## Ta3GeSi5 in C2, (001) surface, 6.6 Å film
rev-vdW-DF2 results
remark: doubtful: it includes the strain energy of another functional's geometry
surface energy: 2.6 J/m²

## KAg2PSeS3 in Cm
r²SCAN results
energy of formation: -0.6 eV per atom

## Li6B4O9 in P21/c
r²SCAN shifted to the HSE06 gap results
refractive index at long wavelengths: 1.55
electronic permittivity: 2.41
refractive index at 589 nm: 1.56
birefringence at long wavelengths: 0.098
birefringence at 589 nm: 0.102
Abbe number: 74

## (010) Ga3Al2As4Sb surface in Cm, 4.1-Å-thick slab
HSE12s results
theoretical band gap: 2.2 eV

## HfFeCoGa in F-43m
GGA-PBEsol results
volume: 13 Å³ per atom

## TbHoCl3 in C2/m
r²SCAN+rVV10 results
remark: 4f levels left out
energy above hull: 0.0 meV/atom
density: 5.66 g/cm³

## Zn2Fe(PO4)2·4H2O in P21/c
r²SCAN+U results
shear modulus: 24.9 GPa
Young's modulus: 65.1 GPa
Poisson ratio: 0.31
density: 3.15 g/cm³
hydrostatic bulk modulus: 56.4 GPa
universal anisotropy index: 0.38
expt.: density 3.1 g/cm³ (phosphophyllite)

## Ag2Ga2SeS3 in C2, Se-on-S antisite, 4c position, (x, y, z) = (0.25, 0.23, 0.29), growth chemical potentials minimizing the defect's E_form
r²SCAN with HSE06 band edges results
formation energy with Fermi level in mid gap: 0.03 eV

## (-113) Ba4ZrN4 surface in P-1, terminated by N (out of Ba2ZrN2) over Ba (out of BaN), N (out of BaN), Ba2ZrN (out of Ba2ZrN2) and BaN, from the bulk band edges
r²SCAN results
surface electron affinity: 1.1 eV

## Ca2Pd5Zn4 in Fmmm
r²SCAN results
interband ε2 (0.5 eV): 61
interband ε2 (0.75 eV): 36
interband ε2 (1 eV): 32
interband ε2 (1.25 eV): 28
interband ε2 (1.5 eV): 19
interband ε2 (2 eV): 15

## NaBeP in P63/mmc, neutral Na-on-Be antisite, simulation box of 54 atoms
r²SCAN results
theoretical widest gap near the Fermi level: 1.037 eV
theoretical gap between filled and empty levels: 0.000 eV

## InGa2AlSb4 in Amm2
GGA-PBEsol results
remark: without LO-TO splitting
top optical phonon: 309 cm⁻¹

## B19 VPt in Pmma, -0.8% uniaxial strain along [010]
HSE results
density of states within about 0.2 eV of the Fermi level: 0.740 states/eV per atom
mean Fermi velocity: 4.230 10⁵ m/s
energy relative to the unstrained cell: 1.465 meV/atom
uniaxial stress, positive in tension: -4.136 GPa

## Hf2B3 in Cmcm, interstitial C
r²SCAN results
binding energy of one added C atom: -0.03 eV
volume that one added C atom takes up: 8.2 Å³
change of the cell's net moment with one C atom added: 0.00 μB

## Dy3ReO7 in C2221, absolute temperature 600 K
r²SCAN results
frequency below which heat is carried in 100 nm grains (50%): 57 cm-1
frequency below which heat is carried in 100 nm grains (90%): 264 cm-1

## BaCuScTeSe2 in Cmcm
r²SCAN+rVV10 results
mean electron mass: 0.76 electron masses